DFT results

[r2SCAN+rVV10] SrCuScTe₂Se (Cmcm): effective electron mass in the a direction = 0.34 m0, effective mass of electrons along the crystallographic b axis = 0.73 m0, electron m* (∥ c) = 1.0 m0
[MN15-L] BaIrRhO6 (P312), +1% uniaxial strain along [0001]: near-Fermi-level density of states (DOS, window half-width ≈ 0.2 eV) = 0.339 states/eV per atom
[rSCAN] ordered Mg₀.₅Cd₀.₂₅Zn₀.₂₅Se (Cm): calculated energy band gap = 1.96 eV
[hybrid DFT (HSE06)] KLi₂BO₃ (Pnma): calculated energy band gap = 5.97 eV
[DFT (r2SCAN)] Sc₃Pd₁₂Ga (P4/mmm): abs. cross section per particle volume (small sphere in water, 400–700 nm) = 9.7 μm²/μm³, abs. cross section per particle volume (small sphere in water, 700–1350 nm) = 5.6 μm²/μm³
[HSE06 + SOC] SrCaMg2Sn2 (P3m1), electrons: peak relaxation-time-normalized power factor at 300 K = 4.8 ×10¹⁰ W/(m K² s), peak relaxation-time-normalized power factor at 600 K = 17 ×10¹⁰ W/(m K² s), peak relaxation-time-normalized power factor at 900 K = 34 ×10¹⁰ W/(m K² s)
[r2SCAN+rVV10] Ba₃CdU₂S₉ (P3̄m1): mean Bader atomic volume of barium = 29.4 Å3, mean Bader atomic volume of cadmium = 14.9 Å3, mean Bader atomic volume of uranium = 17.5 Å3, mean Bader atomic volume of sulfur = 29.9 Å3
[DFT (r2SCAN)] PaCuP2 (I4/mmm): Fermi-level DOS including spin-orbit effects = 0.77 per eV per atom